Calculated properties

[GGA-PBEsol] orthorhombic CoCuPd8 in Cmmm, No. 65 (remark: another spin order may be lower): net magnetic moment = 3.92 μB per formula unit